Simulation summary

| Compound | Space group | Theory | Remark | Result |
|---|---|---|---|---|
| a-Ga0.29In0.29Sn0.29Zn0.13O1.58 | - | r2SCAN+rVV10 | a learned potential made the glass | vibrational entropy at 300 K 2.50 k_B per atom; zero-point energy 65.7 meV/atom |
| double perovskite Ba2CaReO6 | No. 225 | r2SCAN | - | energy above hull 0.0 meV/atom; cohesive energy 5.85 eV/atom; states at Fermi level 0.35 per eV per atom; unenhanced Sommerfeld coefficient 8.2 mJ/(mol K²); density 6.75 g/cm³; formation energy with spin-orbit coupling -2.777 eV/atom |